compound, symmetry, theory, DMC correction to the cohesive energy [eV/atom]
CsCl-type CsI, Pm-3m, "diffusion Monte Carlo on cohesion (with LDA's fixed nodes, against r2SCAN)", 0.18
AlSi5B23, P1, "diffusion Monte Carlo on cohesion (with LDA's fixed nodes, against r2SCAN+rVV10)", -0.26